| formula | symmetry | system | theory | remark | result |
|---|---|---|---|---|---|
| BiTlF6 | R-3 | +2.4% biaxial strain in the (10-10) plane, other dimensions held | GGA-PBEsol | - | frequency of the lowest Γ-point optical mode (negative values denote imaginary frequencies) 50.10 cm⁻¹; mean high-frequency relative permittivity 3.117; static refractive index n(0) averaged over directions 1.766 |
| La8Co4Au | C2/m | - | r²SCAN | - | avg. Bader charge (La) 0.83 e; avg. Bader charge (Co) -1.31 e; avg. Bader charge (Au) -1.43 e |
| CaZn2In | Fm-3m | - | r²SCAN | - | ε′(633 nm) -24; ε″(633 nm) 19 |
| AcAlF6 | R-3m | - | r²SCAN | - | occupation n_2p per F atom 5.6; barycentre of the filled part of the F 2p band referenced to the valence band edge Ev -2.04 eV |
| Na3V(SO4)3 | P-1 | - | r2SCAN+U | - | total magnetic moment per atom 0.11 μ_B/atom |
| Cu3O2(AsF6) | C2/m | - | r2SCAN+U+rVV10 | - | electric field gradient Vzz at As 3.19 ×10²¹ V/m²; As-site field-gradient asymmetry parameter 0.16; magnitude of e²qQ/h at the As site 24.0 MHz; highest NQR transition frequency for As 12.1 MHz; electric field gradient Vzz at O -7.12 ×10²¹ V/m²; O-site field-gradient asymmetry parameter 0.25 |
| BaCu2P4 | I4/mmm | - | GGA-PBEsol | - | bulk modulus B 89 GPa |
| Li2InScSSe3 | P1 | - | TASK | - | calculated VBM–CBM gap 3.15 eV |
| FePd2Ni5 | I4/mmm | (100) surface, 9.1 Å film | HSE12s | - | WF 4.16 eV |
| NiPdSi | P-62m | - | r²SCAN | - | shear modulus μ 70.6 GPa; elastic modulus 190 GPa; Poisson's ratio ν 0.35; crystallographic density Dx 8.60 g/cc; bulk modulus 205 GPa; universal anisotropy index A^U 1.0 |
| BaCuAlSi2 | I-4m2 | -0.8% uniaxial strain along [001] | SG4 | - | mean density of states in a window of roughly ±0.2 eV centred on EF 0.223 states/eV per atom; E(ε) − E(0) 0.347 meV/atom; uniaxial stress (+ tensile, − compressive) -0.840 GPa |
| Sc2In3PuTe6 | C2/m | - | r2SCAN+rVV10 | - | electron band mass 6.70 m_e |
| YAgZn4 | P6/mmm | - | r²SCAN | - | lightness in the CIE L*a*b* color space 85; a* value 6; CIELAB b* 18; CIELAB chroma 19 |
| MgCd4S5 | R3m | - | r2SCAN+rVV10 | - | phonon free energy at 50 K 34 meV/atom; phonon free energy at 100 K 29 meV/atom; phonon free energy at 200 K 9 meV/atom; phonon free energy at 298 K -21 meV/atom; phonon free energy at 600 K -157 meV/atom; phonon free energy at 1000 K -396 meV/atom |
| Ag25Bi3O18 | P-3 | hydrogen at an interstitial site, in equilibrium with the phases into which the crystal would decompose | r2SCAN with HSE06 band edges | further charges may be stable | midgap formation energy 0.10 eV |
| Cu3SnBr2F6 | C2/m | - | r2SCAN+U | - | total spin mag. moment incl. SO coupling 0.99 μB per formula unit |
| Ca2CuAg | Amm2 | - | r²SCAN | - | reflectance at 450 nm 61 %; reflectance at 550 nm 71 %; reflectance at 633 nm 68 %; reflectance at 650 nm 66 % |
| Sr3Ru4Sn13 | Pm-3n | (110) surface | r²SCAN | - | E_surf 0.85 J m-2 |
| monoclinic HfO2 | - | sulfur incorporated on the oxygen sublattice adjacent to an oxygen vacancy | r²SCAN | S_O–v_O(+8) is lower with its parts further apart; S_O–v_O(+8) has rearranged away from the named sites; S_O–v_O(+8) may not be converged; S_O–v_O(+6) is lower with its parts further apart; S_O–v_O(+6) has rearranged away from the named sites; S_O–v_O(+6) may not be converged; the host may rearrange around S_O–v_O(+6); the host may rearrange around S_O–v_O(+8); a level of S_O–v_O may be missing | (6+/8+) transition level above the valence band -0.16 eV |
| Al2VO4 | P-3m1 | - | r2SCAN+U | - | shear modulus μ 110 GPa; elastic modulus 280 GPa |
| Co2InB2 | Cmmm | - | PET-OMat-S (machine-learned potential) | - | ΔEf -0.08 eV atom⁻¹ |
| ordered inverse spinel Mn2TiO4 | - | - | r2SCAN+U | - | energy by which the lowest altermagnetic ordering is favored over its best non-AM competitor -7.0 meV per magnetic atom |
| PbSbO2Br | P2_1/m | - | SevenNet-0+D3(BJ) (machine-learned potential) | - | highest Γ-point phonon frequency of the simulation cell 531.0 cm⁻¹ |
| CaIrGaAl | R3m | neutral Ga vacancy, 52-atom cell | HSE06 | - | mean density of states in a window of roughly ±0.4 eV centred on EF 0.335 states/eV per atom |
| RbAg3S2 | C2/m | fluorine incorporated on the sulfur sublattice, site 4i at 0.2 0 0.7, in the growth that favours it most | r2SCAN with HSE06 band edges | - | formation energy in the +1 charge state with the Fermi level at the valence band maximum 0.94 eV; formation energy in the 0 charge state with the Fermi level at the valence band maximum 1.68 eV; formation energy in the -1 charge state with the Fermi level at the valence band maximum 2.18 eV |
| Hf3NiBe2Al3 | P-62m | - | r²SCAN | - | ε′(633 nm) 4.2; ε″(633 nm) 27 |
| bilayer with PtSe2 on top of WS2 | - | - | HSE06 with r2SCAN's spin-orbit shift | - | calculated bandgap of WS2 2.044 eV; calculated bandgap of PtSe2 1.741 eV |
| Zr2AuGa | P4/mmm | - | r²SCAN | - | magnetisation μ0M 0.069 T; spin polarisation at the Fermi level -6 % |
| CdZnTeSe | R3m | holes in the valence band | HSE06 with spin–orbit coupling | - | thermoelectric power at 600 K and a carrier density of 1e+18 cm⁻³ 505 uV/K; thermoelectric power at 600 K and a carrier density of 1e+19 cm⁻³ 314 uV/K; thermoelectric power at 600 K and a carrier density of 1e+20 cm⁻³ 159 uV/K; thermoelectric power at 600 K and a carrier density of 1e+21 cm⁻³ 56 uV/K |
| monoclinic BeP2(11-1) with a hexagonal Mg(10-10) overlayer | - | - | r2SCAN+rVV10 with HSE06 band edges | this method failed a lab check: a barrier's change between two metals on one substrate | electron Schottky barrier 0.59 eV; hole Schottky barrier 0.96 eV |
| CuTiPS5 | P-1 | - | r2SCAN+rVV10 | - | occupation n_3d per Cu atom 9.6; barycentre of the filled part of the Cu 3d band referenced to the valence band edge Ev -2.13 eV; occupation n_3d per Ti atom 2.7; barycentre of the filled part of the Ti 3d band referenced to the valence band edge Ev -2.89 eV; occupation n_3p per P atom 2.8; occupation n_3p per S atom 4.5 |
| RhBr3 | C2/m | - | r2SCAN+rVV10 shifted to the HSE06 gap | - | calculated offset of the absorption onset above the band gap 0.20 eV; direct absorption onset at α = 10 μm⁻¹ 2.88 eV; absorption coefficient at 589 nm from direct transitions 0.00 per μm; photovoltaic efficiency limit of a 0.5 μm film from direct optical transitions 8.0 % |